Calculated properties

[PBEsol] Rh3Pt2Ni intermetallic (C2/m): unit cell volume = 163.0 Å³, number of atoms in the cell = 12
[HSE06] Th2AsON (I-4m2): cell volume V = 194.4 Å³, number of atoms in the cell = 10, volume per atom = 19.44 Å³
[PBEsol] barium tin sulfide (BaSnS2) (P21/c): unit cell volume (16 atoms) = 449.0 Å³
[r2SCAN] Al2B6N5P3 (P3m1): unit cell volume = 148.8 Å³, number of atoms in the cell = 16, volume per atom = 9.303 Å³